When the (11-20) face of Ge2SeTe in R3m, #160 (d_slab = 8.2 Å) is calculated with SCAN, the surface electron affinity is 4.1 eV.
When the (21-34) surface of La3YO6 in R-3 (ending in LaO over LaO and La2Y2O8, from the bulk band edges) is calculated with HSE06, the surface electron affinity is 0.0 eV.
When the (10-11) face of Ag3AuS2 in R32, #155 (Ag termination above S, from the bulk band edges) is calculated with r2SCAN, the surface electron affinity is 4.4 eV.
We ran r2SCAN+U on the (010) face of Ni(VO)2(PO4)2 in P21/c, #14 (O termination above V, from the bulk band edges) and found that its surface electron affinity is 6.2 eV.
When the (001) surface of scheelite SrWO4 in I41/a (ending in 2 O over SrW, from the bulk band edges) is calculated with HSE06, the surface electron affinity is 2.3 eV.
When the (0001) face of SrNi(SeO4)2 in R-3, #148 (half a layer of Sr termination above O, from the bulk band edges) is calculated with r2SCAN+U, the surface electron affinity is 2.1 eV.
When the (11-20) surface of Ba3Sr3As2P4 in P-62m (ending in Sr over 2 Sr, from the bulk band edges) is calculated with r2SCAN+rVV10 (remark: The ionisation energy lies outside the usual range, so it may be wrong), the surface electron affinity is 1.2 eV.
We ran HSE06 on the (311) face of half-Heusler ErAuSn in F-43m, #216 (half a layer of Au termination above Sn, from the bulk band edges) (remark: 4f levels left out) and found that its surface electron affinity is 3.8 eV.
When the (0001) face of ScAl3C3 in P63/mmc, #194 (half a layer of Sc termination above C, from the bulk band edges) is calculated with r2SCAN, the surface electron affinity is 1.5 eV.
We ran HSE06 on the (001) surface of InNbO4 in C2/m (ending in O over O and InO, from the bulk band edges) and found that its surface electron affinity is 2.6 eV.
When the (110) face of TmN in Fm-3m, #225 (TmN termination above TmN, from the bulk band edges) is calculated with HSE06 (remark: 4f levels left out), the surface electron affinity is 2.6 eV.
When the (11-20) face of PrTlTe2 in R-3m, #166 (d_slab = 4.5 Å) is calculated with PBEsol, the surface electron affinity is 4.4 eV.
When the (110) face of Ag2CdGeS4 in Pmn21, #31 (Cd termination above S, from the bulk band edges) is calculated with HSE06, the surface electron affinity is 4.3 eV.
When the (103) surface of Sr2Ca2P2O in I4/mmm (ending in half a plane of Sr2Ca over P, from the bulk band edges) is calculated with r2SCAN, the surface electron affinity is 0.5 eV.
We ran HSE06 on the (10-10) face of InNiF6 in R-3, #148 (d_slab = 5.8 Å) (remark: doubtful: this k-mesh is coarse for a metal) and found that its surface electron affinity is 8.0 eV.
When the (11-26) surface of Li7NbO6 in R3 (ending in O over LiO, from the bulk band edges) is calculated with r2SCAN, the surface electron affinity is 1.1 eV.